First-principles data

compound; space group; functional; Frohlich binding (hole) [meV]; Frohlich binding (electron) [meV]
SrZn2O3; Immm; DFT (r2SCAN); 220; 94
Li7VN4; P42/nmc; DFT (r2SCAN); 148; 182